First-principles data

1. ZrTaNbMoS8 [Pmm2]: r²SCAN (remark: another spin order may be lower) magnetic moment per formula unit 0.92 μB
2. Heusler Rh2MnAl: r²SCAN magnetic moment per formula unit 0.00 μB